DFT results

MS2 gives a (101) film of LaFe2P2 (about 7 Å thick (on the ordered crystal's own axes), with Bi for the outermost P) a total magnetic moment per atom of 0.72 μ_B/atom.